DFT results

Within r²SCAN+D3(BJ), GeSi$_{3}$O$_{8}$ (C2/m, no. 12) is found to have a unit cell volume of 194.2 Å³ and a number of formula units Z of 2.